DFT results

We ran r²SCAN on Zr2Ni2P3 (C2/m) and found that its total magnetic moment is 0.00 μB per formula unit. We ran r²SCAN on HfTi2C3 (P-3m1) and found that its magnetic moment is 0.00 μB/formula unit. When Li4EuP2 (R-3m) is calculated with r²SCAN, the net magnetic moment is 7.0 μB/formula unit. When MnSiO2(OH)2 (P4_2cm) is calculated with GGA-PBE, the total spin moment is 0.00 μB/formula unit.